Calculated properties

crystal	space group	functional	result
hexagonal Ir3Zn	P63/mmc	r2SCAN	net moment 0.00 μB/atom
LaPt4Al	Cmmm	r2SCAN	plasma frequency 4.32 eV; rms Fermi velocity 6.62 ×10⁵ m/s; resistivity times mean free path 18.7 ×10⁻¹⁶ Ω m²; lowest plasma frequency 4.15 eV; highest plasma frequency 4.54 eV; resistivity times mean free path along best axis 16.9 ×10⁻¹⁶ Ω m²
monoclinic ZnMnO2	Cm	r²SCAN+U	calculated least direct gap 1.06 eV
monoclinic Na2CdPdF6	P21/c	r2SCAN	field gradient Vzz (Na) 1.06 ×10²¹ V/m²; field gradient's asymmetry (Na) 0.33; quadrupole coupling size (Na) 2.67 MHz; highest NQR line (Na) 1.36 MHz; field gradient Vzz (Cd) -15.7 ×10²¹ V/m²; field gradient's asymmetry (Cd) 0.42